First-principles data

Formula & Space group & Theory & Remark & Result \\
\hline
AlCr$_{2}$YO$_{6}$ & R3 & DFT-HSE06 & another spin order may be lower & magnetic moment per formula unit 6.0 μB \\
CoSrGe$_{2}$ & R-3m & DFT-HSE06 & - & net moment per formula unit 1.13 μB \\